First-principles data

Compound & Symmetry & Case & Theory & Remark & Formation energy per atom [eV/atom] \\
\hline
Ge3S2Se & Cmcm & - & DFT (LDA) & doubtful: it includes the strain energy of another functional's geometry & -0.27 \\
As2 Lu3 Se1 & P$\bar{3}$m1 & - & MS-B86bl & doubtful: the cell isn't fully relaxed & -1.55 \\
La-Ir-Sn compound LaIr$_4$Sn$_6$ & I$\bar{4}$2m & - & DFT-r2SCAN & - & -0.48 \\
Nb-Co-Cu compound Nb$_3$Co$_4$Cu & I4/mmm & - & DFT-r2SCAN & - & 0.05 \\
Mg-Zr-Ir-In compound MgZrIrIn & F$\bar{4}$3m & - & r²SCAN+rVV10 & - & -0.58 \\
nickel copper germanide NiCu$_6$Ge & P$\bar{6}$m2 & - & RPA@r²SCAN & - & 0.01 \\
Cl5 F2 Hg2 Rb3 & I4/mmm & - & r²SCAN+rVV10 & - & -1.75 \\
lithium silver tin selenide LiAgSn$_2$Se$_4$ & Fmm2 & - & r²SCAN+rVV10 & - & -0.52 \\
titanium tin platinum sulfide TiSnPtS$_6$ & R3 & - & r²SCAN+rVV10 & doubtful: it includes the strain energy of another functional's geometry & -0.83 \\
Pt5AgAs & P4/mmm & - & DFT-r2SCAN & - & -0.11 \\
HgTiO3 & R3c & - & r²SCANh & - & -2.10 \\
neodymium gallium oxide NdGaO$_3$ & Pm$\bar{3}$m & - & DFT-PBEsol & - & -2.61 \\
Cd1 Hg3 S3 Se1 & R3m & - & PET-OMAD-S (machine-learned potential) & - & -0.30 \\
Cu3Si3B2 & P1 & no spin & DFT-r2SCAN & - & 0.06 \\
Cd2 Ge1 Te4 & I$\bar{4}$2m & - & vdW-DF-cx & doubtful: it includes the strain energy of another functional's geometry & -0.16 \\
Pb2 S1 Se1 Sn1 Te1 & Cm & - & DFT-r2SCAN & - & -0.51 \\
W-Fe compound WFe$_3$ & P6$_3$/mmc & spin polarisation off & DFT-r2SCAN & - & 0.50 \\
Ba4O3F & Pm-3m & - & DFT-r2SCAN & - & -2.77 \\
Hf-Zn-Ga compound Hf$_4$ZnGa$_{11}$ & P4mm & - & DFT-r2SCAN & - & -0.40 \\
Nb2NiTe4 & P-3m1 & - & r²SCAN+rVV10 & - & -0.40 \\
sodium niobium sulfide Na$_3$NbS$_4$ & Fdd2 & - & DFT-r2SCAN & - & -1.32 \\
Y-Sc-In compound Y$_2$ScIn$_9$ & P4/mmm & - & DFT-r2SCAN & - & -0.48 \\
Ti5WC3 & P3m1 & - & r²SCAN+SOC & - & -0.67 \\
Ce5Am3N8 & R-3m & - & DFT-r2SCAN & - & -1.55 \\